First-principles data

formula & symmetry & system & measured & theory & remark & result \\
\hline
Hg3(AsO4)Cl & P213 & - & - & r2SCAN meta-GGA & - & formation energy from the elements -0.87 eV atom⁻¹ \\
ReOF4 & C2/c & - & - & HSE06 hybrid DFT & - & largest absolute integrated magnetization in any Re atomic sphere 0.36 Bohr magnetons \\
Ba5Sb2OSe & P4/mmm & electrons & - & r2SCAN + spin-orbit coupling & The undoped crystal's own electrons and holes change the coefficient by 10 μV/K or more up to 10¹⁸ per cm³ at 900 K, and the second set's often at heavier doping and lower temperature too. Those values hang on the gap, and on giving electrons and holes the same relaxation time. r2SCAN usually makes a gap too narrow & (S²σ/τ)_max at T = 300 K subject to abs(S) ≥ 100 μV/K 2.6 ×10¹⁰ W/(m K² s); (S²σ/τ)_max at T = 600 K subject to abs(S) ≥ 100 μV/K 7.3 ×10¹⁰ W/(m K² s) \\
monoclinic NaHf$_{2}$VF$_{11}$ (sodium hafnium vanadium fluoride) & C2/m, #12 & - & - & r2SCAN+U & - & C46 -7.6 GPa \\
orthorhombic La$_{4}$AuGe$_{3}$ (lanthanum gold germanide) & Pmm2, #25 & - & - & r2SCAN meta-GGA & - & volume scaling exponent of the magnetic moment -1.07; bulk modulus (K) 65.0 GPa \\
rhombohedral Nb-Pd-Au compound NbPd$_{2}$Au & R$\bar{3}$m, #166 & - & - & r2SCAN meta-GGA & - & formation energy from the elements -0.20 eV atom⁻¹ \\
orthorhombic Sr$_{2}$PbO$_{4}$ (strontium orthoplumbate) & Cmce, #64 & - & - & DFT (PBEsol) & - & maximum zone-centre vibrational frequency of the computational cell 619.4 1/cm \\
rhombohedral B4C & R-3m & - & longitudinal speed of sound 14.08 km/s (ceramic, average over several tests, plate impact tests), transverse speed of sound 8900 m/s (300 K), Debye temperature 1300 K (rhombohedral) & vdW-DF2 & - & compressional wave velocity v$_{p}$ 13.8 km/s; transverse sound velocity v$_{t}$ 8.77 km/s; Θ$_{D}$ 1460 K \\